First-principles data

[r²SCAN+rVV10 with HSE06 band edges] film of trigonal La₂O₂S(01-11) on hexagonal MgTe(11-20): valence offset (film less substrate) = -1.00 eV, conduction offset (film less substrate) = -0.0320 eV